First-principles data

HSE06+SOC gives AlAs0.5Sb0.5/AlAs0.3125Sb0.6875 on InP(110) an electron barrier from AlAs$_{0.5}$Sb$_{0.5}$ into AlAs$_{0.3125}$Sb$_{0.6875}$ of -0.084 eV, a hole barrier from AlAs$_{0.5}$Sb$_{0.5}$ into AlAs$_{0.3125}$Sb$_{0.6875}$ of -0.256 eV, a calculated band gap E$_g$ of AlAs$_{0.5}$Sb$_{0.5}$ of 1.520 eV and a calculated band gap E$_g$ of AlAs$_{0.3125}$Sb$_{0.6875}$ of 1.180 eV.
r2SCAN+U gives monoclinic Fe$_4$(PO$_4$)$_3$(OH)$_3$ [C2/c] a separation of the two highest valence bands in the VBM spin channel of 0.04 eV.
DFT-r2SCAN predicts that orthorhombic CsV$_2$S$_3$ [Cmcm] (remark: The state that began with all its spins parallel has lost its moments, and lies 57 meV per spin above this order in r2SCAN+rVV10, which is far less than parallel spins do in the model. So its spins don't follow the model, and none of these values can be relied on) has a Weiss constant θ of -501 K.
DFT-r2SCAN gives Sr4RhPt [C2/c] a ρλ along the worst axis of 59.7 ×10⁻¹⁶ Ω m².
DFT-r2SCAN gives triclinic CsHSe [P$\bar{1}$] a static dielectric constant of 6.
DFT-HSE06 predicts that monoclinic CoV$_2$Se$_4$ [C2/m] has a calculated minimum direct band gap of 1.27 eV.
DFT-PBEsol gives monoclinic Cs$_2$HfF$_4$Br$_2$ [C2/m] a formation energy of -2.9 eV atom⁻¹.
DFT-r2SCAN gives monoclinic Ba$_{15}$GdSc$_{16}$O$_{40}$ [Pm] (remark: the magnetic order is undecided) a net magnetization of 0.1 Bohr magnetons per atom.